Computed values

At the r²SCAN level, CoCuMg2Zn2 (C2/m) shows a cell volume of 172.7 Å³, a number of atoms in the cell of 12 and a volume per atom of 14.39 Å³.

At the GGA-PBE level, CdSSeZn (R3m) shows a cell volume (hexagonal axes) of 297.8 Å³ and a number of formula units Z of 3.

At the r2SCAN+rVV10 level, C6H6N2O2Te (P-1) shows a cell volume of 383.1 Å³ and a number of atoms in the cell of 34.

At the MACE-MPA-0 (machine-learned potential) level, Al3CuNiRh (P4mm) shows a cell volume of 77.09 Å³ and a number of formula units Z of 1.

According to r2SCAN+rVV10, CsNa2RbS2 (P4mm) has a cell volume of 170.8 Å³ and a number of atoms in the cell of 6.

According to r²SCAN, Mn3NbO6 (P1) has a cell volume of 112.2 Å³ and a number of atoms in the cell of 10.

According to PBE+D3(BJ), BiTaSe4 (P2/m) has a cell volume of 151.6 Å³ and a number of formula units Z of 1.

At the r²SCAN level, potassium iodate (R3m) shows a cell volume (hexagonal axes, 15 atoms) of 429.8 Å³.

At the r2SCAN+rVV10 level, Ag2Ba3P4Zn2 (P-3m1) shows a cell volume of 266.5 Å³ and a number of formula units Z of 1.

According to GGA-PBEsol, Al2F9Ga (P4/mmm) (remark: doubtful) has a cell volume of 147.5 Å³, a number of formula units Z of 1 and a volume per atom of 12.29 Å³.

According to GGA-PBE, Co3Ir (R-3m) has a cell volume (hexagonal axes, Z = 3) of 145.7 Å³.

According to GGA-PBEsol, Ag4Ba3La (P4/mmm) has a cell volume of 244.1 Å³, a number of formula units Z of 1 and a volume per atom of 30.52 Å³.

At the GGA-PBE level, AlPtTm (Pnma) shows a cell volume (12 atoms) of 231.5 Å³ and a volume per atom of 19.29 Å³.

At the r2SCAN-L level, LaPt3Al2 (P6/mmm) shows a cell volume (Z = 1) of 110.1 Å³.

At the r²SCAN level, Au2HfZn (P4/mmm) shows a cell volume of 69.38 Å³ and a number of formula units Z of 1.

At the r²SCAN level, CaO4Ru (Pbcn) shows a cell volume of 315.6 Å³ and a number of formula units Z of 4.